First-principles data

formula & space group & case & experimental value & theory & remark & result \\
\hline
SrNiAgGa & R3m, #160 & - & - & LDA (VWN) & - & DOS near EF (about ±0.2 eV) 0.546 states/eV per atom; ⟨vF⟩ 5.838 10⁵ m/s \\
cubic calcium metagermanate perovskite & Pm-3m, #221 & - & - & HSE06 & - & lowest zone-center optical phonon frequency (negative if imaginary) 128.8 cm^-1 \\
SrAg4Sb2 & R-3m, #166 & +3% strain along the [11-20] axis, no transverse cell relaxation & - & r2SCAN & - & average nearest-neighbor distance 2.907 angstrom; minimum first-shell distance around Sr 3.393 angstrom; largest Sr–ligand distance in the first coordination shell 3.824 angstrom \\
Ni3In2S2 & R-3m & - & - & r2SCAN & - & Tc assuming an effective Coulomb repulsion μ* of 0.10 0.00 K; Tc assuming an effective Coulomb repulsion μ* of 0.16 0.00 K \\
SrAu11Ge & C2/m & - & - & r2SCAN & - & Sr-site Vzz -0.99 ×10²¹ V/m²; EFG asymmetry parameter η at the Sr site 0.46; absolute value of the nuclear quadrupole coupling constant of strontium 7.29 MHz; highest pure quadrupole resonance frequency of strontium 1.19 MHz; Ge-site Vzz -10.1 ×10²¹ V/m²; EFG asymmetry parameter η at the Ge site 0.16 \\
Ta2Pb & I4/mmm, #139 & ε_biax = -3.6% in the (110) plane, all other strains zero & - & PBEsol & - & lowest zone-center optical phonon frequency (negative if imaginary) 128.5 cm^-1 \\
TiNbNi6 & P-6m2, #187 & - & - & r2SCAN & - & Ti-site Vzz -1.96 ×10²¹ V/m²; EFG asymmetry parameter η at the Ti site 0.00; absolute value of the nuclear quadrupole coupling constant of titanium 11.7 MHz; highest pure quadrupole resonance frequency of titanium 2.51 MHz; Nb-site Vzz -5.79 ×10²¹ V/m²; EFG asymmetry parameter η at the Nb site 0.00 \\
Fe2CoGa & F-43m & - & - & OFR2 & - & formation enthalpy -0.15 eV/atom \\
Na2Sb2(C2O4)F6 & C2/c, #15 & - & - & HSE06 & - & calculated band gap 4.63 eV \\
YbIn2S4 & Cccm, #66 & - & YbIn2S4 (hexagonal): density 5.46 g/cm³ (single crystal, X-ray density) & r2SCAN & - & E_hull 66 meV/atom; atomisation energy per atom 3.85 eV/atom; theoretical density 5.28 g/cc; heat of formation with spin-orbit effects included -1.176 eV/atom \\
PtBiSb & P2_13, #198 & - & - & r2SCAN & - & shear modulus 49 GPa; elastic modulus 126 GPa \\
Zn0.875Mg0.125S0.375Se0.625/Ge heterojunction, (110) orientation, at the in-plane lattice constant of MgS0.8125Se0.1875 & - & - & - & HSE06 + SOC & this method failed a lab check: barrier for electrons & conduction band offset (second layer relative to the first layer) -0.115 eV \\
GaAl3P3Sb & Amm2 & - & - & MACE-MPA-0 (machine-learned potential) & - & B0 79 GPa \\
CsK2I3 & Immm, #71 & - & - & r²SCAN + SOC & - & VB spin splitting 0.00 meV; valence-band spin-splitting constant 0.00 eV Å; spin-splitting energy ΔE (CB) 0.00 meV; spin-splitting coefficient α for conduction electrons 0.00 eV Å \\
RbCeS2 & R-3m, #166 & - & - & r²SCAN+rVV10 and HSE06 & - & electronic dielectric constant 4.27; ionic dielectric constant ε_ion 6.47; index of refraction 2.07; birefringence magnitude 0.216; electronic zero-frequency reflectivity R(0) 0.121; electronic polarizability αe 14.7 Å³ per formula unit \\
Cs8AuI4Cl3 & R-3m, #166 & - & - & r²SCAN+rVV10 & - & formation enthalpy -1.76 eV/atom \\
Sc6Fe2Sn & Immm & - & - & r2SCAN & - & Bader volume averaged over Sc sites 15.2 Å3; Bader volume averaged over Fe sites 27.8 Å3; Bader volume averaged over Sn sites 41.5 Å3 \\
HgBeSe2 & I-42d & - & - & r²SCAN + SOC & - & carrier concentration n = p in the undoped material at 900 K 9.6e+15 cm⁻³ \\
Si2BAs & I-42d & (112) surface, ending in Si over Si and BAs, from the bulk band edges & - & HSE06 & - & E_vac − E_CBM 4.85 eV \\
IrSi2 & Fm-3m & - & - & r2SCAN & - & density of states at the Fermi level 0.31 per eV per atom \\
CaGaO(BO3) & Ccc2, #37 & - & - & r2SCAN & - & elastic modulus c44 14.4 GPa; elastic modulus c55 35.6 GPa; elastic modulus c66 29.0 GPa \\
BaSrPb2I8 & P2/m, #10 & - & - & r²SCAN+rVV10 & - & absolute value of the nuclear quadrupole coupling constant of strontium 11.4 MHz; highest pure quadrupole resonance frequency of strontium 1.87 MHz; Pb-site Vzz -3.50 ×10²¹ V/m²; EFG asymmetry parameter η at the Pb site 0.38 \\
BaFe2(P2O7)F2 & Pmmn, #59 & - & - & r²SCAN+U & - & mean combined spin moment of each Fe atom and the polarization it induces 4 μB \\
Nb2MnFeIr2Al2 & P-4m2 & +0.75% biaxial strain in the (001) plane & - & HSE06 & - & calculated band gap 0.00 eV \\